formula, symmetry, case, theory, remark, result
MgZrIrIn, F-43m, C on In's site, r2SCAN with HSE06 band edges, -, charge-state transition level (0/-) referenced to the VBM 0.03 eV; charge-state transition level (0/-) under the CBM 1.07 eV
molybdic oxide-II, -, "nitrogen at the oxygen position (N_O), Wyck. 2e, frac. coords [0.23, 0.25, 0.45]", r2SCAN+rVV10 with HSE06 band edges, further charges may be stable, charge-state transition level (3+/+) referenced to the VBM 1.67 eV; charge-state transition level (3+/+) under the CBM 1.62 eV; charge-state transition level (+/-) referenced to the VBM 2.08 eV; charge-state transition level (+/-) under the CBM 1.21 eV
GaAl₂N₃, Cm, "nitrogen-site vacancy (V_N), 2a site at (0.85, 0, 0.82)", r2SCAN with HSE06 band edges, further charges may be stable, charge-state transition level (3+/+) referenced to the VBM 0.63 eV; charge-state transition level (3+/+) under the CBM 4.06 eV; charge-state transition level (+/0) referenced to the VBM 3.56 eV; charge-state transition level (+/0) under the CBM 1.12 eV; charge-state transition level (0/-) referenced to the VBM 3.93 eV; charge-state transition level (0/-) under the CBM 0.76 eV
m-zirconium oxide, -, complex formed by tantalum at the zirconium position and germanium at the zirconium position (Ta_Zr–Ge_Zr), r²SCAN, some electrons of Ge_Zr–Ta_Zr(-2) may be the host's own, charge-state transition level (-/2-) referenced to the VBM 4.20 eV
calcium pyrovanadate, C2/m, lithium at the calcium position (Li_Ca), r2SCAN with HSE06 band edges, -, charge-state transition level (0/-) referenced to the VBM 1.05 eV; charge-state transition level (0/-) under the CBM 3.72 eV
Pr₂(HPO₃)₃·H₂O, P2₁/c, "chlorine at the oxygen position (Cl_O), Wyck. 4e, frac. coords [0.34, 0.12, 0.8]", DD-RSH-CAM, 4f levels left out, charge-state transition level (+/-) referenced to the VBM 6.55 eV; charge-state transition level (+/-) under the CBM 3.26 eV
spinel magnesium scandium selenide, -, hydrogen interstitial (Hᵢ), DD-RSH-CAM, -, charge-state transition level (+/-) referenced to the VBM 1.92 eV; charge-state transition level (+/-) under the CBM 0.56 eV
Cs₃LiTi₇O₁₆, P1, hydrogen interstitial (Hᵢ), r2SCAN with HSE06 band edges, -, charge-state transition level (+/0) referenced to the VBM 3.75 eV; charge-state transition level (+/0) under the CBM 0.81 eV
monoclinic gallia, -, complex formed by an oxygen-site vacancy and beryllium at the gallium position (V_O–Be_Ga), PBE0, -, charge-state transition level (+/-) referenced to the VBM 3.95 eV
2H-molybdenum(IV) selenide, P6₃/mmc, selenium-site vacancy (V_Se), HSE06, "The perfect crystal gains by a distortion that a defect or a carrier set off in another calculation, so it is probably unstable at 0 K, and these numbers are for the undistorted form", charge-state transition level (0/-) referenced to the VBM 0.94 eV; charge-state transition level (0/-) under the CBM 0.54 eV
yttrium cyanamide, R3̄c, phosphorus at the nitrogen position (P_N), HSE06, further charges may be stable, charge-state transition level (4+/2+) referenced to the VBM 0.46 eV; charge-state transition level (4+/2+) under the CBM 4.77 eV; charge-state transition level (2+/0) referenced to the VBM 1.32 eV; charge-state transition level (2+/0) under the CBM 3.90 eV; charge-state transition level (0/2-) referenced to the VBM 4.66 eV; charge-state transition level (0/2-) under the CBM 0.57 eV
alpha-monocalcium silicate, C2/c, "nitrogen at the oxygen position (N_O), site (0.11, 0.33, 0.12), multiplicity 8, Wyckoff letter f", r2SCAN with HSE06 band edges, further charges may be stable, charge-state transition level (0/-) referenced to the VBM 2.25 eV; charge-state transition level (0/-) under the CBM 4.28 eV
Ga₄AlSb₅, R3m, aluminum-site vacancy (V_Al), r2SCAN+rVV10 with HSE06 band edges, -, charge-state transition level (2-/3-) referenced to the VBM 0.56 eV; charge-state transition level (2-/3-) under the CBM 0.41 eV
Sr3AlP3, Cmce, "Li on Sr's site, site 8f at 0 0.17 0.15", DD-RSH-CAM, further charges may be stable, charge-state transition level (0/-) referenced to the VBM 0.36 eV; charge-state transition level (0/-) under the CBM 1.65 eV
In2Mg2Se5, P-3m1, substitutional Pr impurity at the In site, r2SCAN+rVV10 with HSE06 band edges, 4f levels left out, charge-state transition level (+/0) referenced to the VBM 0.09 eV; charge-state transition level (+/0) under the CBM 1.36 eV
Na₃SbO₃, I4̄3m, tellurium at the antimony position (Te_Sb), HSE06, -, charge-state transition level (+/0) referenced to the VBM 2.86 eV; charge-state transition level (+/0) under the CBM 1.23 eV; charge-state transition level (0/-) referenced to the VBM 3.65 eV; charge-state transition level (0/-) under the CBM 0.44 eV
lithium hexachloroniobate, R3̄, dysprosium at the lithium position (Dy_Li), r2SCAN+rVV10 with HSE06 band edges, "further charges may be stable; The perfect crystal gains by a distortion that a defect or a carrier set off in another calculation, so it is probably unstable at 0 K, and these numbers are for the undistorted form; 4f levels left out", charge-state transition level (2+/+) referenced to the VBM 2.46 eV; charge-state transition level (2+/+) under the CBM 0.67 eV
CaAgSbTe₃, P2₁/m, native tellurium interstitial (Teᵢ), r2SCAN+rVV10 with HSE06 band edges, -, charge-state transition level (2+/+) referenced to the VBM 0.52 eV; charge-state transition level (2+/+) under the CBM 0.70 eV; charge-state transition level (+/0) referenced to the VBM 0.55 eV; charge-state transition level (+/0) under the CBM 0.67 eV; charge-state transition level (0/2-) referenced to the VBM 0.88 eV; charge-state transition level (0/2-) under the CBM 0.34 eV
MgPSeS2, C2/m, Br on S's site, HSE06, -, charge-state transition level (+/0) referenced to the VBM 1.71 eV; charge-state transition level (+/0) under the CBM 1.74 eV; charge-state transition level (0/-) referenced to the VBM 1.95 eV; charge-state transition level (0/-) under the CBM 1.50 eV
Al₄C₂SeS, I4̄, "boron at the carbon position (B_C), on the 2c site with fractional coordinates (0, 0.5, 0.25)", HSE06, -, charge-state transition level (+/0) referenced to the VBM 0.55 eV; charge-state transition level (+/0) under the CBM 1.74 eV; charge-state transition level (0/-) referenced to the VBM 1.24 eV; charge-state transition level (0/-) under the CBM 1.05 eV
chalcostibite-type copper antimony diselenide, -, antimony-site vacancy (V_Sb), HSE06, further charges may be stable, charge-state transition level (+/3-) referenced to the VBM 0.28 eV; charge-state transition level (+/3-) under the CBM 0.93 eV
Bi₃InMo₂O₁₂, C2/c, indium-site vacancy (V_In), r2SCAN with HSE06 band edges, further charges may be stable, charge-state transition level (2+/+) referenced to the VBM 0.75 eV; charge-state transition level (2+/+) under the CBM 3.21 eV; charge-state transition level (+/3-) referenced to the VBM 1.58 eV; charge-state transition level (+/3-) under the CBM 2.38 eV
AgZn₂AlS₄, I4̄2m, nitrogen at the sulfur position (N_S), DD-RSH-CAM, further charges may be stable, charge-state transition level (+/0) referenced to the VBM 0.90 eV; charge-state transition level (+/0) under the CBM 2.90 eV; charge-state transition level (0/-) referenced to the VBM 1.14 eV; charge-state transition level (0/-) under the CBM 2.66 eV
fergusonite YNbO4, C2/c, interstitial Y, r2SCAN with HSE06 band edges, further charges may be stable, charge-state transition level (3+/2+) referenced to the VBM 3.40 eV; charge-state transition level (3+/2+) under the CBM 1.84 eV